tetragonal CaHgTi2O6 (I-42m)
functional: DFT-r2SCAN
volumetric mass density: 6.36 g/cm^3
ΔE vs. competing phases: 67 meV atom⁻¹
cohesive energy (E_coh): 5.64 eV atom⁻¹